Formula & Symmetry & System & Theory & Remark & Result \\
\hline
Sr₄Ta₂O₉ & P6₃/m, No. 176 & F_O, site 12i at 0.08 0.35 0.6 & r2SCAN with HSE06 band edges & - & zero-phonon transition energy for hole capture by the q = 0 defect 4.71 eV; structural relaxation energy after a defect of charge 0 captures a hole 1.34 eV; avg. phonon energy (h⁺ capture at q = 0) 63 meV; lower-bound Huang-Rhys factor for capture of a hole by the defect with charge 0 21.3; ΔE_b (classical, nonradiative hole capture, q = 0) 2.12 eV; luminescence peak if a centre of charge 0 captures a hole radiatively 3.37 eV \\
SbAsSe₃ & Pnma, No. 62 & Te_Sb & r2SCAN+rVV10 with HSE06 band edges & - & zero-phonon transition energy for hole capture by the q = -1 defect 0.47 eV; structural relaxation energy after a defect of charge -1 captures a hole 0.20 eV; avg. phonon energy (h⁺ capture at q = -1) 15 meV; lower-bound Huang-Rhys factor for capture of a hole by the defect with charge -1 13.6; ΔE_b (classical, nonradiative hole capture, q = -1) 0.09 eV; luminescence peak if a centre of charge -1 captures a hole radiatively 0.27 eV \\
SrBi2O6 & P-31m & Bi vacancy & r2SCAN with HSE06 band edges & - & ZPL position for electron capture by a center of charge +3 1.74 eV; reorganisation energy λ for electron capture by a centre of charge +3 0.62 eV; average phonon energy ⟨ħω⟩ for electron trapping at a defect of charge +3 48 meV; Huang–Rhys factor (lower bound) for electron capture in the +3 charge state 12.9; classical nonradiative multiphonon (NMP) barrier for electron capture in charge state +3 0.50 eV; E_em (radiative e⁻ capture, initial charge +3) 1.12 eV \\
B₂CS & I-42d, No. 122 & C_B & r2SCAN with HSE06 band edges & further charges may be stable & zero-phonon transition energy for hole capture by the q = -1 defect 1.63 eV; ΔE_b (classical, nonradiative hole capture, q = -1) 0.02 eV \\
YSeF & P2₁/m, No. 11 & Eu_Y, site 2e at 0.54 0.25 0.37 & r2SCAN with HSE06 band edges & - & ZPL position for electron capture by a center of charge 0 1.74 eV; reorganisation energy λ for electron capture by a centre of charge 0 0.36 eV; average phonon energy ⟨ħω⟩ for electron trapping at a defect of charge 0 24 meV; Huang–Rhys factor (lower bound) for electron capture in the 0 charge state 15.4; classical nonradiative multiphonon (NMP) barrier for electron capture in charge state 0 1.31 eV; E_em (radiative e⁻ capture, initial charge 0) 1.38 eV \\
Al₂MoO₆ & P4₂/mnm, No. 136 & F_O, site 4f at 0.3 0.3 0 & r2SCAN with HSE06 band edges & further charges may be stable; Its formation energy is below zero at every Fermi level, so either the crystal takes up this defect in bulk, or a competing phase that would limit it isn't listed & zero-phonon transition energy for hole capture by the q = 0 defect 1.65 eV; structural relaxation energy after a defect of charge 0 captures a hole 0.77 eV; avg. phonon energy (h⁺ capture at q = 0) 84 meV; lower-bound Huang-Rhys factor for capture of a hole by the defect with charge 0 9.2; ΔE_b (classical, nonradiative hole capture, q = 0) 0.25 eV; luminescence peak if a centre of charge 0 captures a hole radiatively 0.88 eV \\
YAG (Y₃Al₅O₁₂) & Ia-3d, No. 230 & Zr_Al, site 16a at 0 0 0 & DD-RSH-CAM & further charges may be stable & zero-phonon transition energy for hole capture by the q = 0 defect 7.19 eV; structural relaxation energy after a defect of charge 0 captures a hole 1.33 eV; avg. phonon energy (h⁺ capture at q = 0) 65 meV; lower-bound Huang-Rhys factor for capture of a hole by the defect with charge 0 20.4; ΔE_b (classical, nonradiative hole capture, q = 0) 6.49 eV; luminescence peak if a centre of charge 0 captures a hole radiatively 5.87 eV \\
ordered In₀.₇₅Al₀.₂₅N & Cm, No. 8 & Fe_In, site 2a at 0 0 0 & r2SCAN with HSE06 band edges & - & ZPL position for electron capture by a center of charge +1 0.76 eV \\
Li₃BO₃ & P2₁/c, No. 14 & N_O, site 4e at 0.14 0.17 0.72 & r2SCAN with HSE06 band edges & - & ZPL position for electron capture by a center of charge 0 3.98 eV; reorganisation energy λ for electron capture by a centre of charge 0 1.27 eV; average phonon energy ⟨ħω⟩ for electron trapping at a defect of charge 0 96 meV; Huang–Rhys factor (lower bound) for electron capture in the 0 charge state 13.2; classical nonradiative multiphonon (NMP) barrier for electron capture in charge state 0 1.44 eV; E_em (radiative e⁻ capture, initial charge 0) 2.71 eV \\
marcasite-type RuTe₂ & Pnnm, No. 58 & N_Te & r2SCAN with HSE06 band edges & further charges may be stable & ZPL position for electron capture by a center of charge 0 0.54 eV; reorganisation energy λ for electron capture by a centre of charge 0 0.07 eV; average phonon energy ⟨ħω⟩ for electron trapping at a defect of charge 0 21 meV; classical nonradiative multiphonon (NMP) barrier for electron capture in charge state 0 0.75 eV; E_em (radiative e⁻ capture, initial charge 0) 0.47 eV; full width at half maximum of the emission band at 300 K for electron capture at charge 0 0.15 eV \\
stibiocolumbite (NbSbO₄) & - & W_Nb & r2SCAN with HSE06 band edges & further charges may be stable & zero-phonon transition energy for hole capture by the q = 0 defect 2.90 eV; structural relaxation energy after a defect of charge 0 captures a hole 0.61 eV; avg. phonon energy (h⁺ capture at q = 0) 79 meV; lower-bound Huang-Rhys factor for capture of a hole by the defect with charge 0 7.8; luminescence peak if a centre of charge 0 captures a hole radiatively 2.29 eV \\
C & Fd-3m & Gd on C's site & r2SCAN with HSE06 band edges & - & ZPL position for electron capture by a center of charge 0 2.82 eV; average phonon energy ⟨ħω⟩ for electron trapping at a defect of charge 0 67 meV; full width at half maximum of the emission band at 300 K for electron capture at charge 0 0.39 eV \\
Sr₄RhTaO₈ & Cmmm, No. 65 & Hᵢ & r2SCAN with HSE06 band edges & further charges may be stable & zero-phonon transition energy for hole capture by the q = -1 defect 2.42 eV; structural relaxation energy after a defect of charge -1 captures a hole 1.15 eV; avg. phonon energy (h⁺ capture at q = -1) 80 meV; ΔE_b (classical, nonradiative hole capture, q = -1) 0.35 eV; luminescence peak if a centre of charge -1 captures a hole radiatively 1.27 eV; PL band width W(300 K) for hole capture by the -1 state 0.75 eV \\
Ac₃Si₂S₈I & C2/c, No. 15 & S_I & r2SCAN+rVV10 with HSE06 band edges & - & ZPL position for electron capture by a center of charge 0 2.91 eV; average phonon energy ⟨ħω⟩ for electron trapping at a defect of charge 0 21 meV \\
Mg₃MoN₄ & Pmn2₁, No. 31 & Moᵢ & r2SCAN with HSE06 band edges & further charges may be stable & zero-phonon transition energy for hole capture by the q = +1 defect 2.57 eV; structural relaxation energy after a defect of charge +1 captures a hole 0.37 eV; avg. phonon energy (h⁺ capture at q = +1) 79 meV; lower-bound Huang-Rhys factor for capture of a hole by the defect with charge +1 4.7; ΔE_b (classical, nonradiative hole capture, q = +1) 3.25 eV; luminescence peak if a centre of charge +1 captures a hole radiatively 2.20 eV \\
Li₃SbO₄ & P2/c, No. 13 & V_O, site 4g at 0.26 0.14 0.02 & r2SCAN with HSE06 band edges & further charges may be stable & ZPL position for electron capture by a center of charge +1 2.73 eV; reorganisation energy λ for electron capture by a centre of charge +1 1.37 eV; average phonon energy ⟨ħω⟩ for electron trapping at a defect of charge +1 61 meV; Huang–Rhys factor (lower bound) for electron capture in the +1 charge state 22.6; classical nonradiative multiphonon (NMP) barrier for electron capture in charge state +1 0.34 eV; E_em (radiative e⁻ capture, initial charge +1) 1.36 eV \\